Computed values

tetragonal BeZnCd2Te4 (space group I-4, tetragonal)
functional: r²SCAN
modulus of rigidity: 21 GPa
Young modulus: 56 GPa

tetragonal ZnAu5Mg (space group P4/mmm, tetragonal)
functional: r²SCAN
real part of the relative permittivity at 633 nm: -20
imaginary part of the relative permittivity at 633 nm: 7.2

PtNiCuAl3 (space group P3m1), +1.2% uniaxial strain along [1-100]
functional: HSE
volume per atom: 13.2 Å^3/atom

tetragonal MnTbSi (space group P4/nmm, tetragonal), (103)-oriented surface
functional: r²SCAN
WF: 3.49 eV